Calculated properties

| crystal | space group | system | theory | remark | result |
|---|---|---|---|---|---|
| CH7N5O3 | P-1 | - | r2SCAN+rVV10 | - | energy above hull 334 meV/atom; cohesive energy 3.88 eV/atom; density 1.69 g/cm³ |
| Mg3Pd2Zn4 | C2/m, #12 | - | r2SCAN | - | elastic constant (C11) 130 GPa; elastic constant (C12) 51.7 GPa; elastic constant (C13) 52.8 GPa; elastic constant (C22) 172 GPa; elastic constant (C23) 63.3 GPa; elastic constant (C33) 107 GPa |
| Fe7C3 | Pnma, #62 | - | r2SCAN | - | cohesive energy 5.36 eV per atom |
| WC-type RuB | - | - | r2SCAN | - | mean on site force constant (Ru) 389 N/m; mean on site force constant (B) 190 N/m |
| AuAsO4 | C2/c, #15 | nitrogen dopant on an oxygen site, crystallographic site 8f, atomic coordinates (0.02, 0.23, 0.07) | r2SCAN with HSE06 band edges | - | unpaired electrons (charge +1) 0.00; unpaired electrons (charge 0) 1; unpaired electrons (charge -1) 0.00 |
| tetragonal Ba2MgSi2O7 | - | aluminum dopant on a magnesium site, growth conditions giving the lowest defect formation energy | r2SCAN with HSE06 band edges | - | formation energy with Fermi level at valence band top (charge +1) -4.22 eV; formation energy with Fermi level at valence band top (charge 0) 1.63 eV; formation energy with Fermi level at valence band top (charge -1) 7.61 eV |
| BaTe2 | C2/m, #12 | - | r2SCAN+rVV10 | elastically unstable | density 5.43 g/cm³ |
| burpalite (Na2CaZrSi2O7F2) | - | aluminum dopant on a zirconium site | r2SCAN with HSE06 band edges | further charges may be stable | transition level above valence band (0/-1) 1.93 eV; transition level below conduction band (0/-1) 4.81 eV |
| Zr6RuSb2 | P-62m | - | PBEsol with spin–orbit coupling | - | phonon-limited resistivity at 300 K 100.0 μΩ cm |
| defect stannite ZnGa2Se4 | - | calculated at 300 K | r2SCAN | - | lattice thermal conductivity within one 100 nm grain (a) 5.3 W/(m K); lattice thermal conductivity within one 100 nm grain (b) 5.3 W/(m K); lattice thermal conductivity within one 100 nm grain (c) 3.8 W/(m K) |
| Mg6Rh5 | Immm | - | r2SCAN | - | energy of formation -0.41 eV/atom |
| (11-20)-oriented NiAuSnSb surface | P3m1, #156 | d_slab = 6.2 Å | PBEsol | - | density of states within about 0.2 eV of the Fermi level 0.690 states/eV per atom |